Q: What does r2SCAN+rVV10 give for Sr5LaSe6 in C2/m?
A: The average interband dielectric loss factor ε″ over the 800–2500 nm band is 0.30.